DFT results

NaHgCdGaPo4 (space group I-4) (element: Ga) was studied in r²SCAN, where its V_zz(Ga) equals 0.91 10²¹ V/m², its EFG asymmetry parameter η at Ga equals 0.00, its C_Q(⁶⁹Ga) equals 3.77 MHz and its ⁶⁹Ga nuclear quadrupole resonance frequency equals 1.89 MHz.